## Li2UF8 (I4/mmm, no. 139)
PBEsol results
minimum optical phonon frequency ω_min at the Γ point (imaginary modes negative): -122.3 1/cm
mean electronic dielectric constant ε∞: 2.702
directionally averaged long-wavelength refractive index: 1.644
signed birefringence (nε − nω): 0.044

## MnGe2I6 (C2/m, no. 12)
r2SCAN+rVV10 results
minimum optical phonon frequency ω_min at the Γ point (imaginary modes negative): 38.57 1/cm

## ScAlN2 (Amm2, no. 38)
PBEsol results
minimum optical phonon frequency ω_min at the Γ point (imaginary modes negative): 186.9 1/cm

## BiSeO (I4/mmm, no. 139)
PBEsol results
minimum optical phonon frequency ω_min at the Γ point (imaginary modes negative): 53.09 1/cm